First-principles data

Crystal  Space group  Theory  Remark  Net moment [μB/formula unit]
Ta₃Pd₂  I4/mmm  DFT-r2SCAN  -  0.00
In₆MnSi₂O₉  Fm3̄m  DFT-r2SCAN  another spin order may be lower  2.99
SrV₂O₆ (strontium metavanadate)  Pnma  r2SCAN+rVV10  -  0.00
Na₂MgSe₂  Ibam  DFT-HSE06  -  0.00